Compound & Symmetry & System & Functional & Result \\
\hline
C₄H₁₂N₂O₁₀Se₂V₂ & P2₁/c & - & r2SCAN+rVV10 & electron effective mass 15.00 m0 \\
SnSr₄Se₅(1 0 0) & I4 & top layer SrSe, then SrSe, SrSe and SrSe, from the bulk band edges & HSE06 & surface EA 1.7 eV \\
double perovskite strontium aluminum tantalate & - & - & r2SCAN & specific heat c at room temperature 0.408 kJ/(kg K) \\
K₂Cs₂OAt₂ & I4/mmm & on the lattice of Cs2Rb2OAt2 & r2SCAN & total (electronic + ionic) dielectric constant 10 \\
Ba4HfIr3O12 & R-3m & - & r2SCAN & μ_0M_s 0.034 T; spin polarisation P(EF) -37 % \\
ScY₂H₃O₃ & Imm2 & temperature: 300 & r2SCAN & largest eigenvalue of κ_lat (r2SCAN, phonon BTE, T = 300 K) 12.83 W/(m K); κL (avg., isotopically pure, 300 K, r2SCAN-BTE) 12.63 W/(m K); r2SCAN BTE 4ph share of heat-carrying phonon scattering at room temperature 4.2 %; phonon mean-free-path at a normalised accumulated thermal conductivity of 0.5 at room temperature (Peierls–Boltzmann equation, r²SCAN) 72.7 nm; a-axis lattice thermal conductivity at room temperature (r2SCAN, phonon BTE) 12.64 W/(m K); lattice thermal conductivity along the b axis at room temperature (BTE, r2SCAN) 12.40 W/(m K) \\
PdTiLa₂As₂O₂ & P-4m2 & - & r2SCAN & ⟨V_Bader⟩(La) 19.9 Å^3; ⟨V_Bader⟩(Ti) 11.1 Å^3; ⟨V_Bader⟩(Pd) 21.0 Å^3; ⟨V_Bader⟩(As) 27.2 Å^3; ⟨V_Bader⟩(O) 13.5 Å^3 \\
sinoite (disilicon dinitride oxide) & - & N_{O}-O_{N} pair & r2SCAN & metastable acceptor ionization energy (0/−1) 4.94 eV; metastable charge-state transition level (−1/−2) referenced to the VBM 3.77 eV \\